Computed values

lithium metatantalate (No. 167) by WC -> unit cell volume (hexagonal axes, Z = 6) 319.4 Å³
MgNbB4 (No. 191) by DFT-PBEsol -> unit-cell volume 55.92 Å³, number of atoms in the cell 6, volume per atom 9.320 Å³
La2PdAs2 (No. 194) by r2SCAN+rVV10 -> unit-cell volume (10 atoms) 251.1 Å³
CuZr (No. 8) by DFT-PBE -> cell volume 281.6 Å³, number of atoms in the cell 16